DFT results

Compound; Symmetry; Functional; Magnetic moment per formula unit [μB]
Fe2Ge3; P-4c2; HSEsol; 0.00